- InS (space group Pnnm): r²SCAN cell volume V 198.8 Å³, number of formula units Z 4
- LiMoP (space group Pmmn, orthorhombic): r²SCAN unit cell volume 94.32 Å³, number of formula units Z 2
- Ca$_3$(SO$_4$)$_2$(TeO$_3$) (space group P1, triclinic): r²SCAN conventional cell volume (Z = 1) 277.1 Å³
- Y$_2$GaRhW$_2$O$_{12}$ (space group P2$_1$, monoclinic): r²SCAN unit cell volume (Z = 2) 416.2 Å³, volume per atom 11.56 Å³
- Cs$_2$PtC$_2$ (space group P$\bar{3}$m1, trigonal): PET-OMat-S (machine-learned potential) cell volume V (5 atoms) 150.3 Å³
- SrAlO2F (space group Pnma): r²SCAN conventional cell volume 836.4 Å³, number of atoms in the cell 60
- RePt8 (space group I4/mmm): DFT-LDA unit cell volume (18 atoms) 266.0 Å³
- BaPd$_2$SnSb (space group P4/nmm, tetragonal): r²SCAN unit cell volume (10 atoms) 243.5 Å³
- BaMgCu$_2$ (space group R3m, rhombohedral): r²SCAN unit-cell volume (hexagonal axes, 12 atoms) 303.4 Å³, volume per atom 25.28 Å³
- Tm$_3$O$_3$ICl$_2$ (space group R$\bar{3}$, rhombohedral): GGA-PBE cell volume (hexagonal axes, Z = 6) 1251 Å³, volume per atom 23.17 Å³
- Cu$_2$NiWO$_5$ (space group P$\bar{1}$, triclinic): r2SCAN+U unit cell volume 846.0 Å³, number of formula units Z 8
- CaCu$_2$V$_2$O$_8$ (space group P$\bar{1}$, triclinic): r2SCAN+U cell volume V 331.0 Å³, number of atoms in the cell 26